First-principles data

Within r²SCAN, trigonal BaMgPt2Ga2 in P-3m1 is found to have an elastic constant C11 of 150 GPa, an elastic constant C12 of 71.2 GPa, an elastic constant C13 of 45.2 GPa, an elastic constant C33 of 106 GPa, an elastic constant C44 of 21.7 GPa and an elastic constant C14 of 4.9 GPa. orthorhombic TaCoB2 in Pnma was studied in r²SCAN, where its elastic constant C11 equals 574 GPa, its elastic constant C12 equals 233 GPa, its elastic constant C13 equals 133 GPa, its elastic constant C22 equals 504 GPa, its elastic constant C23 equals 204 GPa and its elastic constant C33 equals 611 GPa. Within r²SCAN, monoclinic Sr2PdIrO6 in C2/m is found to have an elastic constant C44 of 81.1 GPa, an elastic constant C55 of 24.2 GPa, an elastic constant C66 of 16.7 GPa, an elastic constant C15 of -2.8 GPa, an elastic constant C25 of 6.3 GPa and an elastic constant C35 of 31.8 GPa. monoclinic LaY3Ti4O12 in Pm was studied in r2SCAN+U, where its elastic constant C11 equals 286 GPa, its elastic constant C12 equals 114 GPa, its elastic constant C13 equals 156 GPa, its elastic constant C22 equals 258 GPa, its elastic constant C23 equals 155 GPa and its elastic constant C33 equals 275 GPa. monoclinic Sr2Rh2Si in C2/c was studied in r²SCAN, where its elastic constant C46 equals 5.2 GPa. triclinic C4H4O5N in P-1 was studied in r2SCAN+rVV10, where its elastic constant C45 equals 2.4 GPa, its elastic constant C46 equals -1.0 GPa and its elastic constant C56 equals -1.2 GPa. orthorhombic Sc3IrAg2 in Cmmm was studied in r²SCAN, where its elastic constant C44 equals 50.2 GPa, its elastic constant C55 equals 49.1 GPa and its elastic constant C66 equals 25.5 GPa. orthorhombic MnP3 in Pnma was studied in r²SCAN, where its elastic constant C44 equals 129 GPa, its elastic constant C55 equals 133 GPa and its elastic constant C66 equals 76.4 GPa. Within r²SCAN, Mg4Ir7Ge6 in Im-3m is found to have an elastic constant C11 of 315 GPa, an elastic constant C12 of 109 GPa and an elastic constant C44 of 72.0 GPa. Within r2SCAN+rVV10, triclinic C16H20MnN8O6 in P-1 is found to have an elastic constant C44 of 7.8 GPa, an elastic constant C55 of 18.6 GPa, an elastic constant C66 of 6.1 GPa, an elastic constant C14 of -3.6 GPa, an elastic constant C15 of -5.2 GPa and an elastic constant C16 of 5.6 GPa. Within r²SCAN, SrCaInN in Cmcm is found to have an elastic constant C44 of 42.2 GPa, an elastic constant C55 of 28.3 GPa and an elastic constant C66 of 24.3 GPa. Within r2SCAN+U, monoclinic RbNa7Co2O6 in C2/m is found to have an elastic constant C44 of 19.7 GPa, an elastic constant C55 of 30.6 GPa, an elastic constant C66 of 11.5 GPa, an elastic constant C15 of -2.0 GPa, an elastic constant C25 of -2.8 GPa and an elastic constant C35 of -7.4 GPa. rhombohedral Ir2AgSn4 in R-3m was studied in r²SCAN, where its elastic constant C11 equals 143 GPa, its elastic constant C12 equals 84.8 GPa, its elastic constant C13 equals 65.1 GPa, its elastic constant C33 equals 190 GPa, its elastic constant C44 equals 30.4 GPa and its elastic constant C14 equals -5.0 GPa. Mg2Ga6Sn in Imm2 was studied in r²SCAN, where its elastic constant C11 equals 76.8 GPa, its elastic constant C12 equals 29.8 GPa, its elastic constant C13 equals 47.3 GPa, its elastic constant C22 equals 93.3 GPa, its elastic constant C23 equals 50.6 GPa and its elastic constant C33 equals 85.3 GPa. Within r²SCAN, alpha-Rb2C2O4 is found to have an elastic constant C44 of 9.3 GPa, an elastic constant C55 of 10.8 GPa, an elastic constant C66 of 11.3 GPa, an elastic constant C15 of -2.9 GPa, an elastic constant C25 of -0.3 GPa and an elastic constant C35 of 0.5 GPa. YCo6P4 in P-6m2 was studied in r²SCAN, where its elastic constant C11 equals 369 GPa, its elastic constant C12 equals 119 GPa, its elastic constant C13 equals 119 GPa, its elastic constant C33 equals 347 GPa and its elastic constant C44 equals 86.5 GPa.